Simulation summary

Crystal	Space group	Method	Result
rhombohedral Sr$_{2}$LaIr$_{9}$	R-3m	r2SCAN	interband ε2 (0.5 eV) 104; interband ε2 (0.75 eV) 78; interband ε2 (1 eV) 52; interband ε2 (1.25 eV) 42; interband ε2 (1.5 eV) 40; interband ε2 (2 eV) 29
rhombohedral ordered Ba$_{0.5}$Sr$_{0.5}$SeO$_{3}$	R-3	HISS	computed smallest direct gap 6.795 eV; hole mass (harmonic mean over directions) 1.873 m_e; shear modulus (Hill average) 21.26 GPa; Young's modulus (Hill average) 55.87 GPa; elastic constant C11 105.2 GPa; elastic constant C12 46.39 GPa
orthorhombic K$_{2}$InTe$_{2}$	Cmc2$_{1}$	r2SCAN+rVV10	band centre from the Fermi level (filled shells, Te 5s) -11.23 eV; electrons per atom (filled shells, Te 5p) 4.8; band centre from the Fermi level (filled shells, Te 5p) -2.61 eV
HgInCl	I4/mmm	r2SCAN+rVV10	resistivity times mean free path along worst axis 351 ×10⁻¹⁶ Ω m²